First-principles data

We ran DFT-r2SCAN on tetragonal TiFeCo6 (P4/mmm) and found that its free-carrier plasma energy without interband screening is 4.45 eV, its minimum principal-axis bare plasma energy ħω_p,min is 4.29 eV, its lowest plasmon energy is 12.31 eV, its localised surface plasmon Q factor (−ε_1/ε_2) for 633 nm light is 0.11, its solar absorptivity of the opaque material is 35 % and its visible light transmittance of a 10 nm film is 15 %.

When CaTaNbIr2 (I-4m2) is calculated with DFT-r2SCAN, the free-carrier plasma energy without interband screening is 3.67 eV, the lowest plasmon energy is 14.48 eV, the solar absorptivity of the opaque material is 51 %, the visible light transmittance of a 10 nm film is 33 %, the energy width ΔE of the hyperbolic window is 0.00 eV and the avg. Im ε_inter for λ from 800 to 2500 nm is 28.

We ran DFT-r2SCAN on SrYAg2 (Amm2) and found that its free-carrier plasma energy without interband screening is 3.59 eV, its minimum principal-axis bare plasma energy ħω_p,min is 3.06 eV, its lowest plasmon energy is 10.34 eV, its localised surface plasmon Q factor (−ε_1/ε_2) for 633 nm light is 0.86, its solar absorptivity of the opaque material is 36 % and its visible light transmittance of a 10 nm film is 45 %.

When Chevrel-phase BiMo6Se8 is calculated with DFT-r2SCAN, the free-carrier plasma energy without interband screening is 1.44 eV, the minimum principal-axis bare plasma energy ħω_p,min is 1.24 eV, the lowest plasmon energy is 21.46 eV, the solar absorptivity of the opaque material is 55 %, the visible light transmittance of a 10 nm film is 27 % and the energy width ΔE of the hyperbolic window is 0.00 eV.

We ran DFT-r2SCAN on hexagonal YSiB (P-6m2) and found that its free-carrier plasma energy without interband screening is 3.64 eV, its minimum principal-axis bare plasma energy ħω_p,min is 3.53 eV, its lowest plasmon energy is 17.29 eV, its solar absorptivity of the opaque material is 45 %, its visible light transmittance of a 10 nm film is 21 % and its energy width ΔE of the hyperbolic window is 0.00 eV.

When tetragonal Pt7InBi2P2 (I4/mmm) is calculated with DFT-r2SCAN, the free-carrier plasma energy without interband screening is 4.45 eV, the minimum principal-axis bare plasma energy ħω_p,min is 2.35 eV, the lowest plasmon energy is 15.52 eV, the localised surface plasmon Q factor (−ε_1/ε_2) for 633 nm light is 0.07, the solar absorptivity of the opaque material is 37 % and the visible light transmittance of a 10 nm film is 15 %.

We ran DFT-r2SCAN on orthorhombic Zr2AuZn (Amm2) and found that its free-carrier plasma energy without interband screening is 3.59 eV, its minimum principal-axis bare plasma energy ħω_p,min is 2.40 eV, its lowest plasmon energy is 14.32 eV, its localised surface plasmon Q factor (−ε_1/ε_2) for 633 nm light is 0.18, its solar absorptivity of the opaque material is 43 % and its visible light transmittance of a 10 nm film is 31 %.

We ran DFT-r2SCAN on tetragonal MgVRu2 (P4/mmm) and found that its free-carrier plasma energy without interband screening is 5.12 eV, its minimum principal-axis bare plasma energy ħω_p,min is 3.67 eV, its lowest plasmon energy is 13.61 eV, its solar absorptivity of the opaque material is 39 %, its visible light transmittance of a 10 nm film is 13 % and its energy width ΔE of the hyperbolic window is 0.00 eV.

When Ti2NbAl3 (Cmmm) is calculated with DFT-r2SCAN, the free-carrier plasma energy without interband screening is 4.83 eV, the minimum principal-axis bare plasma energy ħω_p,min is 4.57 eV, the lowest plasmon energy is 16.33 eV, the solar absorptivity of the opaque material is 42 %, the visible light transmittance of a 10 nm film is 26 % and the energy width ΔE of the hyperbolic window is 0.00 eV.

We ran DFT-r2SCAN on Nb2Fe3Ga (P63/mmc) and found that its free-carrier plasma energy without interband screening is 2.41 eV, its minimum principal-axis bare plasma energy ħω_p,min is 2.31 eV, its lowest plasmon energy is 19.07 eV, its solar absorptivity of the opaque material is 38 %, its visible light transmittance of a 10 nm film is 17 % and its energy width ΔE of the hyperbolic window is 0.00 eV.

When trigonal Mg7Pd2Ag (P3m1) is calculated with DFT-r2SCAN, the free-carrier plasma energy without interband screening is 6.16 eV, the minimum principal-axis bare plasma energy ħω_p,min is 5.60 eV, the lowest plasmon energy is 8.79 eV, the localised surface plasmon Q factor (−ε_1/ε_2) for 633 nm light is 2.9, the solar absorptivity of the opaque material is 18 % and the visible light transmittance of a 10 nm film is 43 %.

We ran DFT-r2SCAN on ErPt2 Laves phase and found that its free-carrier plasma energy without interband screening is 3.93 eV, its lowest plasmon energy is 12.35 eV, its solar absorptivity of the opaque material is 41 %, its visible light transmittance of a 10 nm film is 12 % and its avg. Im ε_inter for λ from 800 to 2500 nm is 37.

We ran DFT-r2SCAN on Cu3Au4Zn2 (C2/m) and found that its free-carrier plasma energy without interband screening is 7.72 eV, its minimum principal-axis bare plasma energy ħω_p,min is 7.04 eV, its localised surface plasmon Q factor (−ε_1/ε_2) for 633 nm light is 3.7, its solar absorptivity of the opaque material is 20 %, its visible light transmittance of a 10 nm film is 49 % and its energy width ΔE of the hyperbolic window is 0.00 eV.

We ran DFT-r2SCAN on tetragonal Rh2ZnSn2 (P4/mbm) and found that its free-carrier plasma energy without interband screening is 3.90 eV, its minimum principal-axis bare plasma energy ħω_p,min is 3.48 eV, its lowest plasmon energy is 15.31 eV, its localised surface plasmon Q factor (−ε_1/ε_2) for 633 nm light is 0.02, its solar absorptivity of the opaque material is 47 % and its visible light transmittance of a 10 nm film is 30 %.

We ran DFT-r2SCAN on trigonal Ca2Ga6Al (P-3m1) and found that its free-carrier plasma energy without interband screening is 5.17 eV, its minimum principal-axis bare plasma energy ħω_p,min is 3.33 eV, its lowest plasmon energy is 13.49 eV, its localised surface plasmon Q factor (−ε_1/ε_2) for 633 nm light is 0.27, its solar absorptivity of the opaque material is 30 % and its visible light transmittance of a 10 nm film is 15 %.

When orthorhombic CaPd (Cmcm) is calculated with DFT-r2SCAN, the free-carrier plasma energy without interband screening is 3.08 eV, the minimum principal-axis bare plasma energy ħω_p,min is 2.60 eV, the lowest plasmon energy is 6.87 eV, the localised surface plasmon Q factor (−ε_1/ε_2) for 633 nm light is 0.50, the solar absorptivity of the opaque material is 43 % and the visible light transmittance of a 10 nm film is 40 %.

We ran r2SCAN+rVV10 on La2Pt2Te (P4/mbm) and found that its free-carrier plasma energy without interband screening is 3.14 eV, its minimum principal-axis bare plasma energy ħω_p,min is 3.03 eV, its lowest plasmon energy is 13.26 eV, its localised surface plasmon Q factor (−ε_1/ε_2) for 633 nm light is 0.01, its solar absorptivity of the opaque material is 49 % and its visible light transmittance of a 10 nm film is 32 %.

We ran DFT-r2SCAN on tetragonal Pt3AuBe2 (P4/mmm) and found that its free-carrier plasma energy without interband screening is 6.47 eV, its minimum principal-axis bare plasma energy ħω_p,min is 5.52 eV, its lowest plasmon energy is 23.31 eV, its localised surface plasmon Q factor (−ε_1/ε_2) for 633 nm light is 0.48, its solar absorptivity of the opaque material is 35 % and its visible light transmittance of a 10 nm film is 25 %.

When rhombohedral Sc4MgRh2Pd (R-3m) is calculated with DFT-r2SCAN, the free-carrier plasma energy without interband screening is 3.92 eV, the minimum principal-axis bare plasma energy ħω_p,min is 3.59 eV, the lowest plasmon energy is 12.53 eV, the localised surface plasmon Q factor (−ε_1/ε_2) for 633 nm light is 0.03, the solar absorptivity of the opaque material is 44 % and the visible light transmittance of a 10 nm film is 41 %.

When tetragonal Zr2Pt9Sn (P4/mmm) is calculated with DFT-r2SCAN, the free-carrier plasma energy without interband screening is 1.73 eV, the minimum principal-axis bare plasma energy ħω_p,min is 1.49 eV, the lowest plasmon energy is 13.12 eV, the solar absorptivity of the opaque material is 42 %, the visible light transmittance of a 10 nm film is 12 % and the energy width ΔE of the hyperbolic window is 0.00 eV.

When orthorhombic Ni6SiB2 (Immm) is calculated with DFT-r2SCAN, the free-carrier plasma energy without interband screening is 3.02 eV, the minimum principal-axis bare plasma energy ħω_p,min is 2.82 eV, the lowest plasmon energy is 21.75 eV, the localised surface plasmon Q factor (−ε_1/ε_2) for 633 nm light is 0.27, the solar absorptivity of the opaque material is 37 % and the visible light transmittance of a 10 nm film is 26 %.

When orthorhombic Ba2Pd5Ge4 (Fmmm) is calculated with DFT-r2SCAN, the free-carrier plasma energy without interband screening is 3.84 eV, the minimum principal-axis bare plasma energy ħω_p,min is 3.30 eV, the lowest plasmon energy is 11.19 eV, the localised surface plasmon Q factor (−ε_1/ε_2) for 633 nm light is 0.06, the solar absorptivity of the opaque material is 45 % and the visible light transmittance of a 10 nm film is 41 %.

When hexagonal Cr2ZnC (P6_3/mmc) is calculated with DFT-r2SCAN, the free-carrier plasma energy without interband screening is 3.03 eV, the lowest plasmon energy is 14.28 eV, the solar absorptivity of the opaque material is 46 %, the visible light transmittance of a 10 nm film is 19 % and the avg. Im ε_inter for λ from 800 to 2500 nm is 27.

When ZrNbGe (I4/mmm) is calculated with DFT-r2SCAN, the free-carrier plasma energy without interband screening is 4.45 eV, the minimum principal-axis bare plasma energy ħω_p,min is 3.53 eV, the lowest plasmon energy is 18.38 eV, the solar absorptivity of the opaque material is 42 %, the visible light transmittance of a 10 nm film is 21 % and the energy width ΔE of the hyperbolic window is 0.00 eV.

When cubic Ba4CaSn3O12 (Im-3m) is calculated with DFT-r2SCAN, the free-carrier plasma energy without interband screening is 1.48 eV, the lowest plasmon energy is 1.21 eV, the width Δ(ħω) of the transparency band above the plasmon is 4.26 eV, the solar absorptivity of the opaque material is 84 %, the visible light transmittance of a 10 nm film is 97 % and the avg. Im ε_inter for λ from 800 to 2500 nm is 2.1.

We ran DFT-r2SCAN on orthorhombic Ba3InAlGe2 (Imm2) and found that its free-carrier plasma energy without interband screening is 2.04 eV, its minimum principal-axis bare plasma energy ħω_p,min is 0.61 eV, its lowest plasmon energy is 10.21 eV, its solar absorptivity of the opaque material is 59 %, its visible light transmittance of a 10 nm film is 30 % and its energy width ΔE of the hyperbolic window is 0.22 eV.

We ran DFT-r2SCAN on cubic Y4CoGa12 (Im-3m) and found that its free-carrier plasma energy without interband screening is 3.80 eV, its lowest plasmon energy is 14.38 eV, its localised surface plasmon Q factor (−ε_1/ε_2) for 633 nm light is 0.04, its solar absorptivity of the opaque material is 35 %, its visible light transmittance of a 10 nm film is 15 % and its avg. Im ε_inter for λ from 800 to 2500 nm is 56.

When orthorhombic SrMgSn2 (Pnma) is calculated with DFT-r2SCAN, the free-carrier plasma energy without interband screening is 1.83 eV, the minimum principal-axis bare plasma energy ħω_p,min is 1.03 eV, the lowest plasmon energy is 11.74 eV, the solar absorptivity of the opaque material is 48 %, the visible light transmittance of a 10 nm film is 18 % and the energy width ΔE of the hyperbolic window is 0.00 eV.

We ran DFT-r2SCAN on ScZnGa4 (Immm) and found that its free-carrier plasma energy without interband screening is 6.36 eV, its minimum principal-axis bare plasma energy ħω_p,min is 5.92 eV, its lowest plasmon energy is 14.17 eV, its localised surface plasmon Q factor (−ε_1/ε_2) for 633 nm light is 0.36, its solar absorptivity of the opaque material is 28 % and its visible light transmittance of a 10 nm film is 12 %.

We ran DFT-r2SCAN on tetragonal Ti3CuZn2 (P4/mmm) and found that its free-carrier plasma energy without interband screening is 4.50 eV, its minimum principal-axis bare plasma energy ħω_p,min is 3.63 eV, its lowest plasmon energy is 14.86 eV, its solar absorptivity of the opaque material is 43 %, its visible light transmittance of a 10 nm film is 27 % and its energy width ΔE of the hyperbolic window is 0.00 eV.

When hexagonal SrIr (P6_3/mmc) is calculated with r2SCAN+rVV10, the free-carrier plasma energy without interband screening is 3.18 eV, the minimum principal-axis bare plasma energy ħω_p,min is 0.96 eV, the lowest plasmon energy is 6.12 eV, the solar absorptivity of the opaque material is 56 %, the visible light transmittance of a 10 nm film is 41 % and the energy width ΔE of the hyperbolic window is 0.13 eV.

We ran DFT-r2SCAN on tetragonal Ba2Pd4SnSb3 (P-4m2) and found that its free-carrier plasma energy without interband screening is 4.21 eV, its minimum principal-axis bare plasma energy ħω_p,min is 2.54 eV, its lowest plasmon energy is 11.91 eV, its localised surface plasmon Q factor (−ε_1/ε_2) for 633 nm light is 0.80, its solar absorptivity of the opaque material is 42 % and its visible light transmittance of a 10 nm film is 57 %.